Computed values

Q: What does r²SCAN give for tetragonal VPd₆Al in #123?
A: The formation enthalpy is -0.47 eV per atom.